DFT results

P63/mmc Ti2AlC(0001) on I4/mcm AgAuF4(110) by r²SCAN+rVV10 -> shortest nearest-neighbour distance across the interface 2.03 angstrom, interface dipole Δ -1.07 eV
chalcopyrite MgGeAs2(101) grown on chalcopyrite MgGeP2(101), lattice match 2 by r²SCAN+rVV10 -> smallest atom-to-atom distance between the two slabs 2.47 angstrom
face-centered cubic Pd(100) grown on hexagonal BaAgP(10-10) by r²SCAN+rVV10 -> shortest nearest-neighbour distance across the interface 2.18 angstrom, interface dipole Δ 1.63 eV
SiO2(101) (I-42d) grown on tetragonal SrAu2O4(110) by r²SCAN+rVV10 -> shortest nearest-neighbour distance across the interface 1.63 angstrom
orthorhombic ScSi(010) grown on cubic RbHgF3(110) by r²SCAN+rVV10 -> shortest nearest-neighbour distance across the interface 1.93 angstrom, interface dipole Δ -2.43 eV
δ-TaNi3(010) grown on hexagonal CdS(10-10) by r²SCAN+rVV10 -> shortest nearest-neighbour distance across the interface 2.18 angstrom, interface dipole Δ 0.06 eV
α-Ga(001) grown on hexagonal GaN(11-20) by r²SCAN+rVV10 -> shortest nearest-neighbour distance across the interface 1.94 angstrom, interface dipole Δ -0.135 eV
P4/mmm FePt(001) on F-43m CdSe(100) by r²SCAN+rVV10 -> shortest nearest-neighbour distance across the interface 2.51 angstrom, interface dipole Δ -1.63 eV
trigonal V6C5(0001) grown on orthorhombic ScAlO3(110) by r²SCAN+rVV10 -> shortest nearest-neighbour distance across the interface 1.95 angstrom, interface dipole Δ 0.63 eV
hexagonal Zn(0001) grown on orthorhombic In4Te3(010) by r²SCAN+rVV10 -> shortest nearest-neighbour distance across the interface 2.81 angstrom, interface dipole Δ -0.05 eV
hexagonal LaGa2(10-12) grown on cubic Ge(100) by r²SCAN+rVV10 -> shortest nearest-neighbour distance across the interface 2.48 angstrom, interface dipole Δ -1.67 eV
tetragonal CoPt(001) grown on cubic GeTe(100) by r²SCAN+rVV10 -> shortest nearest-neighbour distance across the interface 2.39 angstrom, interface dipole Δ 0.25 eV
orthorhombic BaAu2P4(001) grown on monoclinic LaNbO4(010) by r²SCAN+rVV10 -> shortest nearest-neighbour distance across the interface 1.72 angstrom
Pm-3m VTc(100) on I-42d AgInTe2(001) by r²SCAN+rVV10 -> shortest nearest-neighbour distance across the interface 2.63 angstrom, interface dipole Δ -1.33 eV
Cm B4C(010) on Ibam SiSe2(100) by r²SCAN+rVV10 -> shortest nearest-neighbour distance across the interface 1.97 angstrom
monoclinic Ta2Se3(10-1) grown on marcasite-type OsSb2(101) by r²SCAN+rVV10 -> shortest nearest-neighbour distance across the interface 2.65 angstrom, interface dipole Δ -0.17 eV
cubic Cu3NbS4(110) grown on tetragonal CuGaS2(110) by r²SCAN+rVV10 -> shortest nearest-neighbour distance across the interface 2.18 angstrom
hexagonal TiB2(10-11) grown on orthorhombic Sb2Se3(100) by r²SCAN+rVV10 -> shortest nearest-neighbour distance across the interface 2.01 angstrom, interface dipole Δ 0.00 eV
cubic MgAg(110) grown on orthorhombic Ag2SeO4(011) by r²SCAN+rVV10 -> shortest nearest-neighbour distance across the interface 2.00 angstrom, interface dipole Δ -0.90 eV
tetragonal Zr2Ni(101) grown on trigonal PtS2(0001) by r²SCAN+rVV10 -> shortest nearest-neighbour distance across the interface 2.12 angstrom, interface dipole Δ -2.13 eV
P4/mmm CoPt(001) on Fd-3m ZnAl2O4(100) by r²SCAN+rVV10 -> shortest nearest-neighbour distance across the interface 1.87 angstrom, interface dipole Δ -0.93 eV
cubic SiC2N4(100) grown on rhombohedral TlErS2(0001) by r²SCAN+rVV10 -> shortest nearest-neighbour distance across the interface 2.39 angstrom
hexagonal SrAg5(10-10) grown on triclinic Mg2V2O7(001) by r²SCAN+rVV10 -> shortest nearest-neighbour distance across the interface 2.33 angstrom, interface dipole Δ -1.24 eV
TiSi2(111) (Fddd) grown on tetragonal BaTe2(100) by r²SCAN+rVV10 -> shortest nearest-neighbour distance across the interface 2.58 angstrom, interface dipole Δ 0.288 eV
CaCu5-type YCo5(0001) grown on rhombohedral Sb2Te3(0001) by r²SCAN+rVV10 -> shortest nearest-neighbour distance across the interface 2.53 angstrom, interface dipole Δ -0.07 eV
cubic TbHg(100) grown on defect chalcopyrite ZnIn2Se4(100) by r²SCAN+rVV10 -> shortest nearest-neighbour distance across the interface 2.77 angstrom, interface dipole Δ -1.69 eV
I4/mmm Pt2Si(101) on Fm-3m CdF2(110) by r²SCAN+rVV10 -> shortest nearest-neighbour distance across the interface 2.52 angstrom, interface dipole Δ 0.10 eV
Fm-3m TbAs(100) on P4/nmm SnO(001) by r²SCAN+rVV10 -> shortest nearest-neighbour distance across the interface 3.20 angstrom, interface dipole Δ 0.02 eV
cubic LaMg2(100) grown on cubic RuSe2(100) by r²SCAN+rVV10 -> shortest nearest-neighbour distance across the interface 2.58 angstrom, interface dipole Δ -1.60 eV
body-centered cubic Mo(111) grown on rhombohedral Bi2Te2Se(0001) by r²SCAN+rVV10 -> shortest nearest-neighbour distance across the interface 2.79 angstrom
body-centered cubic Li(100) grown on rhombohedral perovskite LaCuO3(01-12) by r²SCAN+rVV10 -> shortest nearest-neighbour distance across the interface 1.75 angstrom
cubic RuAl(100) grown on rhombohedral Te4O9(0001) by r²SCAN+rVV10 -> shortest nearest-neighbour distance across the interface 1.87 angstrom, interface dipole Δ -0.770 eV